| crystal | symmetry | theory | remark | result |
|---|---|---|---|---|
| Cs2ZnBr4 | Pnma | r2SCAN | - | conventional cell volume 1084 Å³; number of atoms in the cell 28; volume per atom 38.70 Å³ |
| rhombohedral CsErTe2 | R-3m, #166 | MACE-MPA-0 (machine-learned potential) | not the ground state | conventional cell volume (hexagonal axes, 12 atoms) 476.9 Å³ |
| tetragonal MgZn4Zr5 | P4/mmm, #123 | PBEsol | - | conventional cell volume 185.0 Å³; number of atoms in the cell 10; volume per atom 18.50 Å³ |
| rhombohedral antimony | R-3m, #166 | PBEsol | - | conventional cell volume (hexagonal axes, 6 atoms) 177.7 Å³; volume per atom 29.62 Å³ |
| tetragonal AlOSr3 | P4/mmm, #123 | r2SCAN | - | conventional cell volume 138.1 Å³; number of atoms in the cell 5; volume per atom 27.62 Å³ |
| cubic potassium hexabromotellurate | Fm-3m, #225 | MACE-MPA-0 (machine-learned potential) | - | conventional cell volume (Z = 4) 1333 Å³ |
| tetragonal Ag2O4U | I4/mmm, #139 | r²SCAN-L | - | conventional cell volume (Z = 2) 217.6 Å³ |
| trigonal MgO6W2 | P-31m, #162 | PBEsol | - | conventional cell volume 100.1 Å³; number of atoms in the cell 9 |
| FeAsO3 | Pnma | r²SCAN+U | - | conventional cell volume 218.4 Å³; number of formula units Z 4; volume per atom 10.92 Å³ |
| monoclinic Au2Ga2SeTe3 | C2, #5 | revPBE0+SOC | - | conventional cell volume (16 atoms) 464.2 Å³ |
| tetragonal Sb2Ti5V | P-4m2, #115 | r2SCAN | - | conventional cell volume (8 atoms) 138.5 Å³; volume per atom 17.31 Å³ |
| orthorhombic Rh2Sn2Ti | Pmmn, #59 | r2SCAN | - | conventional cell volume 183.9 Å³; number of atoms in the cell 10 |
| rhombohedral Hf3S5Se | R3, #146 | optB88-vdW | - | conventional cell volume (hexagonal axes, 27 atoms) 607.6 Å³ |
| orthorhombic GaMg2Zn3 | Fmmm, #69 | r2SCAN | - | conventional cell volume 813.6 Å³; number of formula units Z 8 |
| CuMgMn3Ti3O12 | P1 | r2SCAN | - | conventional cell volume (Z = 1) 206.0 Å³ |
| triclinic As2Cu3O8 | P-1, #2 | PET-OMat-S (machine-learned potential) | not the ground state | conventional cell volume (13 atoms) 167.1 Å³ |
| orthorhombic Ge2LaLi | Pnma, #62 | r2SCAN | - | conventional cell volume 346.2 Å³; number of formula units Z 4; volume per atom 21.64 Å³ |
| hexagonal GaInS2 | P-6m2, #187 | LDA | - | conventional cell volume 182.3 Å³; number of formula units Z 2 |
| monoclinic BiSe6Si2 | P21, #4 | r²SCAN+rVV10 | - | conventional cell volume (Z = 8) 2033 Å³ |
| triclinic F7LaRu | P-1, #2 | r²SCAN+rVV10 | - | conventional cell volume 243.7 Å³; number of formula units Z 2; volume per atom 13.54 Å³ |
| Sn4MgZnO6 | Pm | PBEsol | - | conventional cell volume 220.4 Å³; number of formula units Z 1; volume per atom 18.37 Å³ |
| tetragonal AlAu | P4/nmm, #129 | WC | - | conventional cell volume 67.01 Å³; number of formula units Z 2; volume per atom 16.75 Å³ |
| tetragonal CsAlCl4 (cesium tetrachloroaluminate) | I41/a, #88 | r²SCAN+rVV10 | - | conventional cell volume (Z = 4) 781.2 Å³; volume per atom 32.55 Å³ |
| rhombohedral AlCu2Pt | R3m, #160 | PBEsol | - | conventional cell volume (hexagonal axes, 24 atoms) 309.7 Å³ |
| trigonal AlBi2Ga | P3m1, #156 | PBE | - | conventional cell volume 135.5 Å³; number of atoms in the cell 4 |
| cubic CoMnSnZr | F-43m, #216 | PBEsol | - | conventional cell volume (Z = 4) 237.1 Å³ |
| orthorhombic CaRu2Se5 | Cmc21, #36 | r2SCAN | - | conventional cell volume 3227 Å³; number of formula units Z 20 |
| trigonal HfSe2SnTe2 | P3m1, #156 | r²SCAN+D3(BJ) | - | conventional cell volume (12 atoms) 344.0 Å³; volume per atom 28.67 Å³ |
| monoclinic Ag3BaCa2O6 | C2/m, #12 | LDA | - | conventional cell volume (Z = 2) 333.8 Å³ |
| monoclinic Ca2C2H | C2/c, #15 | r2SCAN | - | conventional cell volume (Z = 4) 343.6 Å³ |
| RbCuHgF6 | Imma | r2SCAN | - | conventional cell volume 555.1 Å³; number of atoms in the cell 36 |
| cubic OsRuSiTi | F-43m, #216 | PET-OMAD-S (machine-learned potential) | - | conventional cell volume 211.5 Å³; number of formula units Z 4 |